Computed values

Task: estimate the r²SCAN result for CdO₆Pb₂Zn₃ (C2).
Answer: cell volume V 319.0 Å³ and number of formula units Z 2

Q: What does GGA-PBEsol give for BaCaLi₂P₂ (P3̄m1)?
A: The cell volume V is 128.2 Å³ and the number of formula units Z is 1.

Q: What does r²SCAN+U give for KCoO2 (I-42d)?
A: The cell volume V (16 atoms) is 236.3 Å³ and the volume per atom is 14.77 Å³.

Q: What does GGA-PBEsol give for TaPtTl (F-43m)?
A: The cell volume V is 243.5 Å³ and the number of formula units Z is 4.

Task: estimate the GGA-PBEsol result for AlNbRhRu (P4mm).
Answer: cell volume V 57.32 Å³, number of formula units Z 1 and volume per atom 14.33 Å³

Q: What does r²SCAN+rVV10 give for AsCHf₄ (I4₁md)?
A: The cell volume V is 467.0 Å³ and the number of atoms in the cell is 24.

Task: estimate the r²SCAN result for C₂N₅Nb₆Zr (Imm2).
Answer: cell volume V (Z = 2) 311.3 Å³

Q: What does MACE-MPA-0 (machine-learned potential) give for AsO₆Pb₂Sc (P4/mmm)?
A: The cell volume V is 130.8 Å³ and the number of formula units Z is 1.

Q: What does r²SCAN give for AgAu₅Ca₂Ga₄ (Immm)?
A: The cell volume V is 466.4 Å³ and the number of formula units Z is 2.

Q: What does PET-OMat-S (machine-learned potential) give for Ce₂ClNO (P2₁/m)?
A: The cell volume V (10 atoms) is 197.7 Å³.

Task: estimate the r²SCAN result for GeIn₂P₄Zn (I4̄2m).
Answer: cell volume V (16 atoms) 363.8 Å³

Task: estimate the rVV10 result for AgBr₄Cs₂Li (P4mm).
Answer: cell volume V (Z = 1) 273.2 Å³

Q: What does revPBE give for rhombohedral LaNiO₃?
A: The cell volume V (hexagonal axes) is 351.9 Å³ and the number of atoms in the cell is 30.

Task: estimate the PET-OMat-S (machine-learned potential) result for Ir₂Pt (Cmcm).
Answer: cell volume V (12 atoms) 178.2 Å³

Q: What does DFT-LDA give for Rb2LiAlF6 (P-3m1)?
A: The cell volume V is 134.1 Å³ and the number of formula units Z is 1.

Q: What does r²SCAN give for GeO₂ (C2/m)?
A: The cell volume V is 175.8 Å³, the number of formula units Z is 6 and the volume per atom is 9.768 Å³.